DFT results

r²SCAN predicts that Cs₅PaF₉ [#36] has a unit cell volume of 1381 Å³ and a number of atoms in the cell of 60.
r²SCAN+rVV10 gives Sr₆Bi₂Mg₂Te₅ [#166] a unit cell volume (hexagonal axes, 45 atoms) of 1589 Å³.
GGA-PBE gives Cu₆InSn [#123] a unit cell volume (Z = 1) of 116.2 Å³.
r²SCANh gives Ba₈Sr₈Ti₁₅GeO₄₈ [#107] a unit cell volume (160 atoms) of 1963 Å³.